Simulation summary

crystal & symmetry & functional & result \\
\hline
cubic RbUO₃ & Pm-3m & r2SCAN & cell volume 81.18 Å³; number of atoms in the cell 5 \\
TaSb3O8 & Pc & r2SCAN & cell volume (24 atoms) 319.9 Å³ \\
CoNiSi4 & P4/mmm & CHGNet 0.3.0 (machine-learned potential) & cell volume 78.33 Å³; number of formula units Z 1 \\
layered perovskite Sr₂TiO₄ & - & PET-MAD-S 1.6+D3(BJ) (machine-learned potential) & cell volume 188.7 Å³; number of formula units Z 2; volume per atom 13.48 Å³ \\